Calculated properties

- Y3Ag2Zn2 (C2/m): r²SCAN interband ε_2 at 3 eV 8.7, interband ε_2 at 5 eV 5.3